Simulation summary

At the r²SCAN level, Co₁₂ErB₆ [R3̄m] shows an energy above the convex hull of 29 meV per atom, a density of states at the Fermi level of 0.59 per eV per atom, a γ_band of 26.6 mJ/(mol K²), a crystallographic density Dx of 8.46 g/cc and a non-4f contribution to the total magnetic moment of 9.57 μB per formula unit.
At the PBEsol+DMFT level, Zn₂Ni₄HfGe [P4/mmm] shows a Sommerfeld coefficient γ of 11.848 mJ/(mol K²).